Simulation summary

Mg2MnAsO6 [P1] / r2SCAN+U / elastic modulus c11: 337 GPa / elastic modulus c12: 135 GPa / elastic modulus c13: 110 GPa / elastic modulus c22: 304 GPa / elastic modulus c23: 98.4 GPa / elastic modulus c33: 298 GPa
HgLiI3 [Cmc21] / r2SCAN+rVV10 shifted to the HSE06 gap / refractive index at 589 nm for light polarized along a: 2.31 / refractive index n along [010] at λ = 589 nm: 2.32 / real part of the refractive index for E ∥ c at 589 nm: 2.52
Ba3In2O6 [I4/mmm] / a learned potential, quasi-harmonic to first order, on a structure that the potential relaxed and DFT didn't / linear thermal expansion coefficient αc at 300 K calculated with a machine learning interatomic potential: 16.2 ppm/K
ordered BiSeI0.5Cl0.5 [Cm] / rVV10 / conduction-band effective mass: 0.36 m₀
NbNpBa2O6 [C2/m] / r²SCAN / Np spin moment magnitude (with SOC): 2.98 μ_B / Nb spin moment magnitude (with SOC): 0.17 μ_B / total spin magnetic moment with spin-orbit coupling: 3.86 μB per formula unit
GaPtLa2 [P4/mmm] / GGA-PBEsol / resistivity–mean free path product in the basal plane: 16.08 10⁻¹⁶ Ω m² / ρ0 × λ (∥ c): 15.16 10⁻¹⁶ Ω m² / Poisson's ratio (Hill): 0.369 / polycrystalline longitudinal sound velocity: 3.317 km s⁻¹ / transverse wave speed cT in a polycrystalline solid: 1.510 km s⁻¹ / Debye temperature ΘD from the average sound velocity: 174.2 K
RaGa(BO3)F2 [P63/m] / r²SCAN / convex hull distance ΔE_hull: 0.0 meV/atom / crystal binding energy relative to isolated atoms: 5.63 eV/atom / mass density: 6.23 g/cm^3 / SOC-corrected formation energy: -3.028 eV/atom
Ga2Pd4Sc3 [C2/m] / r²SCAN / bare intraband plasma frequency ħω_p: 3.39 eV / minimum principal-axis bare plasma energy ħω_p,min: 2.49 eV / lowest plasmon excitation energy: 12.56 eV / plasmonic quality factor −ε1/ε2 at 633 nm: 0.30 / solar-weighted absorptance of an optically thick sample: 43 % / visible transmittance T_vis at a film thickness of 10 nm: 40 %
Pb3Pd2RhCe2La [Amm2] / r²SCAN / lanthanum 5d occupation number per atom: 2.1 / band center ε_5d − EF of occupied La states: -2.21 eV / lanthanum 4f occupation number per atom: 0.2 / band center ε_4f − EF of occupied La states: -1.68 eV / cerium 5d occupation number per atom: 2.1 / band center ε_5d − EF of occupied Ce states: -2.22 eV
Cu2MgSr [P63/mmc] / r²SCAN / elastic modulus c11: 82.6 GPa / elastic modulus c12: 48.9 GPa / elastic modulus c13: 18.0 GPa / elastic modulus c33: 60.7 GPa / elastic modulus c44: 13.8 GPa
ScZrRhPd [F-43m] / r²SCAN / average Sc Bader charge: 1.59 e / average Zr Bader charge: 1.59 e / average Rh Bader charge: -1.73 e / average Pd Bader charge: -1.44 e
Ga2V2Y [I4/mmm], 10 GPa / r²SCAN / lattice parameter along the a axis: 3.719 Å / cell parameter along the c axis: 11.74 Å / mass density: 6.754 g/cm^3 / ⟨dNN⟩: 2.573 Å / smallest first-neighbour distance of gallium: 2.458 Å / distance from Ga to its farthest first-shell neighbor: 2.523 Å
Y2Sc2CBi2 [I4/mmm] / r²SCAN / 400–700 nm absorption cross section per volume of a sphere in water in the small-particle limit: 12 μm²/μm³ / 700–1350 nm absorption cross section per volume of a sphere in water in the small-particle limit: 8.6 μm²/μm³
ScLuRb2S4 [P-3m1] / r2SCAN+rVV10 shifted to the HSE06 gap / RI at 589 nm (polarization ⊥ c): 2.33 / real part of the refractive index for E ∥ c at 589 nm: 2.21
CuBe18BSe20 [P-42m] / HSE06 / calculated band-gap energy: 3.02 eV
TlAsO4 [Cmcm] / HSE06 / calculated band-gap energy: 2.09 eV
GaRb2BS4 [Fddd] / r2SCAN+rVV10 / size of the Ga NMR quadrupolar coupling CQ: 13.0 MHz / highest zero-field quadrupole resonance frequency of the Ga nuclei: 6.52 MHz / main component Vzz of the EFG tensor at B: -0.02 ×10²¹ V/m² / electric field gradient asymmetry η at the boron nucleus: 1 / size of the B NMR quadrupolar coupling CQ: 0.020 MHz / highest zero-field quadrupole resonance frequency of the B nuclei: 0.012 MHz
NbBaKSe4 [P21/m] / r2SCAN+rVV10 / occupied Se 4p band center relative to the valence band maximum: -1.61 eV
Cu2CdSiTe2Se2 [Fmm2], (010) surface, ending in half a plane of Cu over Te, from the bulk band edges / r2SCAN+rVV10 / surface ionization potential: 5.10 eV
Zn8Se7S [F-43m], at 600 K / r²SCAN / cubic anharmonic force as a percentage of the harmonic force at classical thermal displacements: 29 / four-phonon scattering as a percentage of all scattering of heat-carrying phonons: 23
Mo2Ru3 [P3m1], at 12 GPa / GGA-PBEsol / lattice parameter along the a axis: 2.695 Å / cell parameter along the c axis: 21.70 Å / mass density: 12.05 g/cm^3 / ⟨dNN⟩: 2.640 Å
Al4Ag3 [C2/m] / r²SCAN / enthalpy of formation: -0.01 eV/atom
AgInO5Se [C2/c], valence-band holes / r2SCAN+SOC (remark: The undoped crystal's own electrons and holes change the coefficient by 10 μV/K or more up to 10¹⁹ per cm³ at 900 K, and the second set's often at heavier doping and lower temperature too. Those values, of which some even have their sign reversed, hang on the gap, and on giving electrons and holes the same relaxation time. r2SCAN usually makes a gap too narrow. HSE06 gives these bands a gap of 2.26 eV) / Seebeck coefficient at 900 K and a carrier concentration of 1e+18 cm⁻³: -206 uV/K / Seebeck coefficient at 900 K and a carrier concentration of 1e+19 cm⁻³: 575 uV/K / Seebeck coefficient at 900 K and a carrier concentration of 1e+20 cm⁻³: 409 uV/K / Seebeck coefficient at 900 K and a carrier concentration of 1e+21 cm⁻³: 216 uV/K
AlNa2H5 [P4/mmm] / EV93 / conduction-band effective mass: 0.48 m₀
Ga2Sr3N4 [C2/c], valence-band holes / r2SCAN+SOC / peak τ-scaled power factor σS²/τ at 300 K: 7.1 ×10¹⁰ W/(m K² s) / peak τ-scaled power factor σS²/τ at 600 K: 16 ×10¹⁰ W/(m K² s) / peak τ-scaled power factor σS²/τ at 900 K: 25 ×10¹⁰ W/(m K² s)
LiSc2Cr3O12C2 [R-3] / r²SCAN / mass density: 3.72 g/cm^3 / crystal binding energy relative to isolated atoms: 5.96 eV/atom
YPS [Pnma], interstitial H / r2SCAN with HSE06 band edges / trap level Et − Ev (1+/0): 0.89 eV / trap depth Ec − Et (1+/0): 0.02 eV
calcite-type AlBO3, (01-12)-oriented surface, terminated by half a plane of BO over O / r²SCAN / surface energy per unit area: 1.50 J/m^2
Ru2YCaSi2 [P4mm] / BEEF-vdW / enthalpy of formation: -0.70 eV/atom
Cr2P4O13 [P21/c] / r2SCAN+U / F_vib including zero-point energy at 50 K: 101 meV/atom / F_vib including zero-point energy at 100 K: 100 meV/atom / F_vib including zero-point energy at 200 K: 94 meV/atom / F_vib including zero-point energy at 298 K: 82 meV/atom / F_vib including zero-point energy at 600 K: 18 meV/atom / F_vib including zero-point energy at 1000 K: -118 meV/atom
Ga4NAs2P [I-42m] / GGA-PBEsol / wavenumber of the lowest-lying optical phonon at the Brillouin zone centre (negative if imaginary): 92.36 1/cm / mean κ_lat (T = 300 K): 26.06 W/m-K / basal-plane (⊥ c) lattice thermal conductivity at T = 300 K: 27.11 W/m-K / κL along the c axis at 300 K: 23.98 W/m-K / Tr(κL)/3 at 300 K with zero isotopic mass variance: 26.60 W/m-K
rock-salt MgSe, substitutional As impurity at the Se site, at the defect's most favorable μ limit / r2SCAN with HSE06 band edges (remark: further charges may be stable) / formation energy at the VBM for charge state +3: 0.06 eV / formation energy at the VBM for charge state +2: 0.42 eV / formation energy at the VBM for charge state +1: 0.72 eV / formation energy at the VBM for charge state 0: 1.19 eV / formation energy at the VBM for charge state -1: 2.13 eV